Computed values

Compound & Space group & Theory & Result \\
\hline
C2 Nb1 Si1 & #156 & GGA-PBE & volume of the conventional unit cell (Z = 2) 98.88 Å³; volume per atom 12.36 Å³ \\
Re1 Ti1 W1 & #63 & r2SCAN+rVV10 & volume of the conventional unit cell (12 atoms) 182.9 Å³ \\
calcium metastannate & #160 & LDA & unit-cell volume (hexagonal axes) 193.4 Å³; number of atoms in the cell 15 \\
B2 Fe1 O4 & #122 & r2SCAN+U & conventional cell volume 786.2 Å³; number of formula units Z 12 \\
Al1 As6 Ga6 Sb1 & #8 & PET-MAD-S 1.6 (machine-learned potential) & cell volume 663.0 Å³; number of formula units Z 2; volume per atom 23.68 Å³ \\
Fe1 O6 Sr2 V1 & #123 & GGA-PBEsol & unit cell volume (Z = 1) 111.2 Å³; volume per atom 11.12 Å³ \\
Ag4 Pd2 Ti1 & #12 & GGA-PBEsol & cell volume (14 atoms) 220.6 Å³ \\
beta-ZrNiH & #63 & r²SCAN & unit cell volume 137.5 Å³; number of formula units Z 4 \\
Al2 In1 O6 Sc1 & #146 & MACE-MPA-0 (machine-learned potential) & cell volume V (hexagonal axes, Z = 3) 317.9 Å³ \\
Mn1 Na1 Sb1 & #129 & r²SCAN & cell volume V 148.3 Å³; number of formula units Z 2 \\
Ag2 Au1 Rb1 S2 & #15 & GGA-PBEsol & volume of the unit cell 658.6 Å³; number of formula units Z 4 \\
LaScPt2 & Amm2 & PET-MAD-S 1.6 (machine-learned potential) & unit cell volume (Z = 2) 175.3 Å³ \\